formula; symmetry; theory; result
La8CoPd2; C2/m; r2SCAN; "distance to the convex hull 42 meV per atom; cohesive energy 4.34 eV/atom; DOS at E_F 0.85 per eV per atom; bare Sommerfeld coefficient 22.0 mJ/(mol K²); density 6.53 g/cm3"
orthorhombic Sr3Pt4As4; Pmmm; r2SCAN; "distance to the convex hull 40 meV per atom; cohesive energy 4.61 eV/atom; DOS at E_F 0.41 per eV per atom; bare Sommerfeld coefficient 10.8 mJ/(mol K²); density 9.38 g/cm3; formation energy with SOC -0.987 eV/atom"
orthorhombic Y3CS2; Immm; r2SCAN; "distance to the convex hull 33 meV per atom; cohesive energy 6.11 eV/atom; DOS at E_F 0.25 per eV per atom; bare Sommerfeld coefficient 3.48 mJ/(mol K²); density 4.80 g/cm3"
monoclinic Fe3Ni3P2; C2; r2SCAN; "distance to the convex hull 4 meV per atom; cohesive energy 4.71 eV/atom; DOS at E_F 0.44 per eV per atom; bare Sommerfeld coefficient 8.24 mJ/(mol K²); density 7.57 g/cm3"
orthorhombic Cu4Au3Ga; Immm; r2SCAN; "distance to the convex hull 27 meV per atom; cohesive energy 3.65 eV/atom; DOS at E_F 0.24 per eV per atom; bare Sommerfeld coefficient 4.56 mJ/(mol K²); density 13.31 g/cm3; formation energy with SOC -0.074 eV/atom"
orthorhombic Mg5In3; Fmmm; r2SCAN; "distance to the convex hull 10 meV per atom; cohesive energy 2.09 eV/atom; DOS at E_F 0.35 per eV per atom; bare Sommerfeld coefficient 6.64 mJ/(mol K²); density 4.29 g/cm3"
hexagonal Hf5Ge3; P63/mcm; r2SCAN; "distance to the convex hull 8 meV per atom; cohesive energy 6.17 eV/atom; DOS at E_F 0.37 per eV per atom; bare Sommerfeld coefficient 6.96 mJ/(mol K²); density 12.15 g/cm3; formation energy with SOC -0.737 eV/atom"
hexagonal Sc2PTe; P63/mmc; r2SCAN; "distance to the convex hull 0.0 meV per atom; cohesive energy 5.04 eV/atom; DOS at E_F 0.50 per eV per atom; bare Sommerfeld coefficient 4.72 mJ/(mol K²); density 4.73 g/cm3; formation energy with SOC -1.611 eV/atom"
monoclinic Sc2Rh3O8; C2/m; r2SCAN; "distance to the convex hull 73 meV per atom; cohesive energy 5.60 eV/atom; DOS at E_F 0.31 per eV per atom; bare Sommerfeld coefficient 9.4 mJ/(mol K²); density 5.89 g/cm3"
EuPtGa; Pnma; r2SCAN; "distance to the convex hull 0.0 meV per atom; cohesive energy 4.57 eV/atom; DOS at E_F 0.98 per eV per atom; bare Sommerfeld coefficient 6.96 mJ/(mol K²); density 11.12 g/cm3; formation energy with SOC -0.991 eV/atom"
rhombohedral Ti2Ni3Sn2; R3m; r2SCAN; "distance to the convex hull 68 meV per atom; cohesive energy 4.72 eV/atom; DOS at E_F 0.49 per eV per atom; bare Sommerfeld coefficient 8.05 mJ/(mol K²); density 7.86 g/cm3; formation energy with SOC -0.457 eV/atom"
orthorhombic Au2PbBi; Amm2; r2SCAN; "distance to the convex hull 19 meV per atom; cohesive energy 3.04 eV/atom; DOS at E_F 0.42 per eV per atom; bare Sommerfeld coefficient 3.96 mJ/(mol K²); density 13.83 g/cm3; formation energy with SOC 0.003 eV/atom"
tetragonal Nb5Ge2As; I4/mcm; r2SCAN; "distance to the convex hull 36 meV per atom; cohesive energy 5.91 eV/atom; DOS at E_F 0.51 per eV per atom; bare Sommerfeld coefficient 9.68 mJ/(mol K²); density 8.50 g/cm3"
rhombohedral Sc8CO3N4; R-3m; r2SCAN; "distance to the convex hull 7 meV per atom; cohesive energy 6.71 eV/atom; DOS at E_F 0.17 per eV per atom; bare Sommerfeld coefficient 6.6 mJ/(mol K²); density 4.34 g/cm3"
CeAm2P3; Immm; r2SCAN+rVV10; "distance to the convex hull 0.0 meV per atom; cohesive energy 4.87 eV/atom; DOS at E_F 1.02 per eV per atom; bare Sommerfeld coefficient 14.40 mJ/(mol K²); density 8.26 g/cm3; formation energy with SOC -1.547 eV/atom"
rhombohedral Ca2Mg3Rh; R-3m; r2SCAN; "distance to the convex hull 98 meV per atom; cohesive energy 2.65 eV/atom; DOS at E_F 0.30 per eV per atom; bare Sommerfeld coefficient 4.26 mJ/(mol K²); density 2.98 g/cm3"